Computed values

Calculations on AlBa6In2Sn3 (space group #8) with PBEsol yield a cell volume of 1044 Å³ and a number of formula units Z of 2. With r2SCAN, we obtain for B37N35 (space group #8) a unit cell volume of 1344 Å³, a number of atoms in the cell of 144 and a volume per atom of 9.330 Å³. Calculations on Al (space group Fm-3m) with WC yield a unit cell volume (4 atoms) of 64.46 Å³. With PBEsol, we obtain for RhSb (space group #194) a volume of the unit cell of 75.30 Å³ and a number of atoms in the cell of 4. With r2SCAN, we obtain for Cu4Ga3Hg8S16Ta (space group #82) a unit cell volume (64 atoms) of 1429 Å³. With r2SCAN, we obtain for dititanium nitride (Ti2N) (space group #162) a cell volume V (Z = 3) of 109.5 Å³ and a volume per atom of 12.17 Å³. Calculations on S4Sc2Y (space group #63) with r2SCAN yield a cell volume V (Z = 4) of 568.1 Å³. Calculations on Hf2V2C3N (space group Pmmm) with r2SCAN yield a unit cell volume of 86.31 Å³ and a number of formula units Z of 1. Calculations on delta-AuSn (space group P63/mmc) with r2SCAN yield a cell volume (4 atoms) of 92.07 Å³ and a volume per atom of 23.02 Å³. With r2SCAN, we obtain for O4Sc7Zr (space group #160) a volume of the unit cell (hexagonal axes, 36 atoms) of 561.2 Å³. Calculations on wurtzite beryllium monosulfide with PBE yield a unit-cell volume of 58.07 Å³ and a number of formula units Z of 2. Calculations on AlCu3Pt4 (space group #139) with r2SCAN yield a unit cell volume (Z = 2) of 217.8 Å³.